Computed values

r2SCAN+rVV10 with HSE06 band edges gives PtGeSe (010)/Cu₂HgSiTe₄ (001) an E_v(PtGeSe) - E_v(Cu₂HgSiTe₄) of -0.0803 eV and an E_c(PtGeSe) - E_c(Cu₂HgSiTe₄) of 0.124 eV.